First-principles data

We ran r2SCAN+U+rVV10 on GdCrBr6 [C2] and found that its asymptotic Curie temperature is -0.79 K.
When orthorhombic MoBr2F2 [No. 64] is calculated with HSE06, the HSE06-calculated average altermagnetic (AM) splitting of opposite-spin bands is 0.109 eV.
We ran HSE06 on LaIn3Te4 [R-3m] and found that its theoretical Eg is 0.0 eV.
When the 4f7/2 core orbital of lead in cubic PbZrO3 [No. 221] is calculated with HSE06, the core-electron binding energy (CEBE) measured from the VB top is 135.30 eV.